First-principles data

Calculations on monoclinic Y₃Pt₄Al₇ (C2/m) with DFT (r2SCAN) yield an interband ε2 (3 eV) of 9.6 and an interband ε2 (5 eV) of 8.2.
With DFT (r2SCAN), we obtain for rhombohedral Au₂GeTe (R3̄m) a bulk modulus of 91 GPa.